Simulation summary

With DFT (r2SCAN), we obtain for rutile-type iridium(IV) oxide (6 GPa) a density of states within about 0.2 eV of the Fermi energy of 0.457 states/eV per atom.
With DFT (r2SCAN), we obtain for Li7BaZn2 (space group R3m) a net magnetic moment μ of 0.0 Bohr magnetons per atom.
Calculations on a two-dimensional crystal of CdCl2 (cadmium dichloride) (parallel-stacked bilayer, Cl on top of Cd) with DFT (LDA) yield an interlayer binding energy Eb of the two sheets of 0.214 J/m2.
Calculations on CsInCl3 (space group Fm-3m) with r2SCAN+rVV10 yield a ΔHf of -1.8 eV/atom.
Calculations on NaAgCrO4 (space group Pnma) with r2SCAN+rVV10 yield a ρ_calc of 4.45 g/cc, a decomposition energy ΔEd (compound minus competing phases) of 1 meV per atom and a cohesive energy per atom of 4.42 eV/atom.
With DFT (r2SCAN), we obtain for Al3BS6 (space group Cm) a volume per atom of 23 Å^3/atom.
With r2SCAN+rVV10, we obtain for SnGeS3 (space group Ima2) a net magnetic moment μ of 0.0 Bohr magnetons per atom.
With vdW-DF-cx, we obtain for TlTe (thallium monotelluride) (space group R3m) an area-normalized exfoliation energy of 21.4 meV/Å^2.
Calculations on CaNi2B6 (space group Immm) (no spin) with DFT (PBE) yield a volume per atom of 9 Å^3/atom.
Calculations on RuCuAl4 (space group I422) with PET-OMAD-S (machine-learned potential) (remark: doubtful: the cell is unstable against strain in DFT) yield a B0 of 98 GPa.
With DFT (PBEsol), we obtain for TaWMoC2 (space group R3m) a density of states within about 0.2 eV of the Fermi energy of 0.510 states/eV per atom, a Drude plasma energy ħω_p averaged over directions of 4.223 eV, a ħω_p,ab of 4.377 eV, a Drude ħω_p (c-axis component) of 3.898 eV, a mean ρ0 × λ over crystal directions of 11.78 10⁻¹⁶ Ω m² and a product of resistivity and electron mean free path in the ab plane of 11.00 10⁻¹⁶ Ω m².
With G0W0@HSE06, we obtain for MgCd2ZnPo4 (space group I-42m) (start: HSE06) a lowest direct HSE06+G0W0 bandgap of 0.97 eV and a G0W0 offset of the lowest direct gap above the band gap (HSE06 starting point) of 0.00 eV.
With DFT (r2SCAN), we obtain for Nb6Ni16Ge7 (space group Fm-3m) a ρ_calc of 9.09 g/cc, a decomposition energy ΔEd (compound minus competing phases) of 3 meV per atom, a cohesive energy per atom of 5.22 eV/atom and a DOS at the Fermi level of 0.64 per eV per atom.
With DFT (r2SCAN), we obtain for CrB-type strontium monosilicide a ρ_calc of 3.47 g/cc, a cohesive energy per atom of 3.78 eV/atom and a DOS at the Fermi level of 0.28 per eV per atom. Measurements on it find a density of 3.47 g/cm³ (CrB type (CaSi isotype), single crystal, X-ray density).
Calculations on Na3H(OH)2 (space group Cccm) with DFT (PBE) yield a ρ_calc of 1.57 g/cc, a decomposition energy ΔEd (compound minus competing phases) of 15 meV per atom and a cohesive energy per atom of 3.06 eV/atom.
With DFT (PBE), we obtain for Ga2Zr4TiN3 (space group R3m) a ρ_calc of 6.65 g/cc, a decomposition energy ΔEd (compound minus competing phases) of 45 meV per atom, a cohesive energy per atom of 6.37 eV/atom and a DOS at the Fermi level of 0.49 per eV per atom.